Simulation summary

formula	space group	system	functional	remark	result
Ga4AuIr3La2	P-4m2	-	DFT (r2SCAN)	-	DOS at the Fermi level 0.69 per eV per atom
In3RuFe2	P4/mmm	-	DFT (PBEsol)	doubtful	lattice parameter c 8.906 Å
VTiN2	P6_3/mmc	-	r²SCAN+DMFT at 600 K	-	magnetic-ion contribution to the states at the poorer edge of the DMFT gap (0 if there is no gap or a wide band sets it) 0.00 %
Al2ZnSc2	P4/mbm	(100) face, 6.5 Å thick layer	DFT (r2SCAN)	-	electronic density of states near the Fermi level (within about 0.2 eV) 0.834 states/eV per atom
Ti4Mn3Ru	Pmmm	-	DFT (r2SCAN)	-	DOS at the Fermi level 0.65 per eV per atom
Mo8VNb3	Immm	-	DFT (r2SCAN)	-	theoretical energy band gap 0.00 eV
TlAlTiSiO6	I41/a	-	r²SCAN+U	-	mean atomic volume 16.1 Å^3/atom
PdIrBaO6	P312	-0.8% equibiaxial strain in (0001)	DFT (PBEsol)	-	net magnetic moment μ 0.30 μ_B/atom